First-principles data

LAK run on ZrPd [Cmcm] finished: unit-cell volume = 159.5 Å³, number of formula units Z = 4